DFT results

Within r2SCAN meta-GGA, N6Nd3Pr2Pu (space group C2/m) is found to have a total magnetic moment without the 4f contribution of 4.38 μB per formula unit, a non-4f contribution to the magnetisation of 0.25 T and a spin polarization P at E_F (%, excl. 4f moments) of 60.
Within r2SCAN meta-GGA, Ba2SmRuO6 (space group Fm-3m) is found to have a total magnetic moment without the 4f contribution of 0.00 μB per formula unit.